Ga₂Ir₄MnCr in #123 by DFT-r2SCAN -> 3d orbital population per Cr atom (occupied states) 4.9, centre of gravity of the occupied Cr 3d states with respect to the Fermi energy -2.63 eV, 3d orbital population per Mn atom (occupied states) 5.5, centre of gravity of the occupied Mn 3d states with respect to the Fermi energy -2.96 eV, 5d orbital population per Ir atom (occupied states) 8.1, centre of gravity of the occupied Ir 5d states with respect to the Fermi energy -3.50 eV
CsCl-type IrTi by DFT-r2SCAN -> ħω_p (intraband, unscreened) 5.46 eV, lowest plasmon frequency 11.72 eV, solar absorptance αs (opaque) 44 %, fraction of daylight transmitted by a 10-nm-thick film 22 %, average interband contribution to Im(ε) in the 800–2500 nm range 27
Ti₆TlO₄N₄ in #2 by DFT-r2SCAN -> K0 120 GPa
Ca2CuZn2P3 in P63/mmc, Ca vacancy, in the growth that favours it most by r²SCAN with HSE06 band edges (remark: further charges may be stable) -> formation energy (charge -2, Fermi level at VBM) 1.08 eV